First-principles data

Q: What does r²SCAN give for CrFe3B3 (space group Pnma)?
A: The largest atomic moment is 2.39 μB, the magnetisation is 1.52 T, the size of the spin polarisation at Fermi level is 18 % and the lead of parallel spins over the best other order is 48 meV per magnetic atom.

Task: estimate the r²SCAN result for Y6As3PSe2 (space group C2/m).
Answer: mean Bader basin volume (Y) 15.6 Å³, mean Bader basin volume (As) 33.1 Å³, mean Bader basin volume (P) 32.1 Å³ and mean Bader basin volume (Se) 32.2 Å³

Q: What does r²SCAN give for a C–vacancy defect pair (C_N–Vac_B) in h-BN (space group P63/mmc) (remark: C_N–v_B can rearrange into a lower defect; v_B can rearrange into a lower defect)?
A: The binding energy (positive if they attract) (C_N(0) + v_B(-1) → C_N–v_B(-1)) is 1.21 eV and the binding energy (positive if they attract) (C_N(-1) + v_B(-1) → C_N–v_B(-2)) is 0.15 eV.

Task: estimate the r2SCAN + spin-orbit coupling result for electrons in MgZnSe2 (space group R3m).
Answer: highest power factor over relaxation time (300 K) 1.6 ×10¹⁰ W/(m K² s), highest power factor over relaxation time (600 K) 4.5 ×10¹⁰ W/(m K² s) and highest power factor over relaxation time (900 K) 8.1 ×10¹⁰ W/(m K² s)

Q: What does r2SCAN + spin-orbit coupling give for ZnMn2GeO6 (space group R3)?
A: The spin magnetisation is 0.92 T.

Q: What does r²SCAN give for Fr2ThO3 (space group C2/m)?
A: The nearest neighbours (Th–O) is 2.36 Å and the nearest neighbours (Fr–O) is 2.89 Å.

Q: What does r2SCAN with HSE06 band edges give for a H interstitial defect in Sc2WO6 (space group P42/mnm) (remark: further charges may be stable)?
A: The emission width at 300 K (hole capture at charge 0) is 0.67 eV.

Task: estimate the r²SCAN result for Mg2HfCo9 (space group R-3m).
Answer: states at the Fermi level per eV per atom of its element (Hf 5d) 0.84 and states at the Fermi level per eV per atom of its element (Co 3d) 0.92